Simulation summary

Calculations on MgLaRhGe2 (I-4m2) with HSE03 yield a unit cell volume of 197.1 Å³, a number of atoms in the cell of 10 and a volume per atom of 19.71 Å³.